First-principles data

r2SCAN+rVV10 run on monoclinic barium strontium lanthanum selenide BaSr₂LaSe₄ in P2/m finished: wavelength (dip in reflectance) = 720 nm, reflectance (dip in reflectance) = 5 %
hybrid DFT (HSE06) run on monoclinic In₂Na₂OSe₃ in C2, on the lattice of Na2Ga2OSe3 finished: lowest optical phonon at the zone centre (negative if imaginary) = 59.81 cm⁻¹
hybrid DFT (HSE06) run on Cs2PbBr2Cl4 in I4/mmm finished: theoretical band gap = 1.76 eV
DFT (r2SCAN) run on monoclinic Mg-Ni-Ga compound Mg₂NiGa₂ in C2/m finished: field gradient Vzz (Ni) = -1.21 ×10²¹ V/m², field gradient's asymmetry (Ni) = 0.05, quadrupole coupling size (Ni) = 4.73 MHz, highest NQR line (Ni) = 2.36 MHz
r2SCAN with HSE06 band edges run on orthorhombic CdCsO₉P₃ in Pnma, C atom occupying an O lattice site (C_{O}), site 4c at 0.29 0.25 0.32 finished: transition level above valence band (+2/0) = 2.31 eV, transition level below conduction band (+2/0) = 4.11 eV, transition level above valence band (0/-1) = 2.88 eV, transition level below conduction band (0/-1) = 3.54 eV, transition level above valence band (-1/-2) = 5.47 eV, transition level below conduction band (-1/-2) = 0.95 eV
r2SCAN+rVV10 run on CsHgI in P-3m1 finished: field gradient Vzz (Cs) = -3.35 ×10²¹ V/m², field gradient's asymmetry (Cs) = 0.00, quadrupole coupling size (Cs) = 0.277 MHz, highest NQR line (Cs) = 0.059 MHz, field gradient Vzz (I) = -2.15 ×10²¹ V/m², field gradient's asymmetry (I) = 0.00
DFT (r2SCAN) run on Ga₁₂O₁₉Sr magnetoplumbite finished: field gradient Vzz (Sr) = -2.88 ×10²¹ V/m², field gradient's asymmetry (Sr) = 0.00, quadrupole coupling size (Sr) = 21.2 MHz, highest NQR line (Sr) = 3.54 MHz
r2SCAN+rVV10 run on tetragonal AsCl₅Tl₂ in I4mm finished: volume = 28.3 Å³/atom
DFT (r2SCAN) run on tetragonal Ta-Pt-Ga compound TaPt₉Ga₂ in P4/mmm finished: nearest neighbours (Pt–Ga) = 2.71 Å, nearest neighbours (Pt–Pt) = 2.76 Å, nearest neighbours (Ta–Pt) = 2.76 Å
r2SCAN+rVV10 run on monoclinic rubidium magnesium indium chloride RbMg₂In₂Cl₇ in C2/m finished: mean Bader charge (Rb) = 0.88 e, mean Bader charge (Mg) = 1.74 e, mean Bader charge (In) = 0.81 e, mean Bader charge (Cl) = -0.85 e
DFT (r2SCAN) run on orthorhombic bismuth copper sulfide BiCu₃S₄ in Pmn2₁ finished: bulk modulus = 74 GPa
DFT (r2SCAN) run on cubic cobalt lithium germanide Co₂LiGe in Fm3̄m (remark: doubtful: the average over energy may be far from the value at the Fermi level itself, and can even change the other way) finished: density of states within about 0.4 eV of the Fermi level = 0.621 states/eV per atom
DFT (r2SCAN) run on Mg4NiAu2 in R-3m finished: nearest neighbours (Mg–Au) = 2.69 Å, nearest neighbours (Mg–Ni) = 2.75 Å
r2SCAN with HSE06 band edges run on CaSi on Si(111), with segregated Al (remark: this method failed its lab check) finished: electron barrier = 0.38 eV, hole barrier = 0.74 eV
DFT (r2SCAN) run on tetragonal Ca-Pt-Au-Ga compound Ca₂Pt₃AuGa₄ in P4̄m2 finished: interband ε2 (3 eV) = 5.3, interband ε2 (5 eV) = 6.0
GFN1-xTB (tight binding) run on hexagonal SiSn in P6₃mc, +2% biaxial strain in the (0001) plane finished: lowest optical phonon at the zone centre (negative if imaginary) = 22.58 cm⁻¹
SCAN+rVV10 run on trigonal Pt-Al-Ga compound Pt₉Al₂Ga in P3̄m1 finished: density of states within about 0.4 eV of the Fermi level = 0.454 states/eV per atom
r2SCAN shifted to the HSE06 gap run on orthorhombic copper palladium fluoride CuPdF₅ in Immm finished: refractive index at 589 nm (along a) = 2.43, refractive index at 589 nm (along b) = 1.68, refractive index at 589 nm (along c) = 1.43
DFT (r2SCAN) run on YPd3 on H-terminated diamond(111) finished: interface energy = 0.20 J/m²
DFT (r2SCAN) run on orthorhombic yttrium aluminum silicide Y₂AlSi₂ in Immm, (001) facet, outermost layer Y, subsurface AlSi₂ finished: tensile surface stress averaged over directions = 1.7 N/m
r2SCAN+rVV10 run on rhombohedral Hg₂STe in R3m finished: electrons per atom (filled shells, Hg 5d) = 10, band centre from the Fermi level (filled shells, Hg 5d) = -7.15 eV, electrons per atom (filled shells, Te 5s) = 1.9, band centre from the Fermi level (filled shells, Te 5s) = -11.40 eV, electrons per atom (filled shells, Te 5p) = 4.9, band centre from the Fermi level (filled shells, Te 5p) = -2.56 eV
DFT (r2SCAN) run on SrCaMg in I4mm finished: field gradient Vzz (Sr) = -1.38 ×10²¹ V/m², field gradient's asymmetry (Sr) = 0.00, quadrupole coupling size (Sr) = 10.2 MHz, highest NQR line (Sr) = 1.70 MHz, field gradient Vzz (Ca) = 0.45 ×10²¹ V/m², field gradient's asymmetry (Ca) = 0.00
r2SCAN+rVV10 run on orthorhombic AlInS₂Se in Cmc2₁ finished: energy above hull = 29 meV/atom, cohesive energy = 4.00 eV/atom, density = 4.05 g/cm³
r2SCAN+rVV10 run on rhombohedral strontium calcium nickel silicide SrCaNiSi in R3m finished: field gradient's asymmetry (Ni) = 0.00, quadrupole coupling size (Ni) = 13.2 MHz, highest NQR line (Ni) = 6.61 MHz, field gradient Vzz (Si) = 2.43 ×10²¹ V/m², field gradient's asymmetry (Si) = 0.00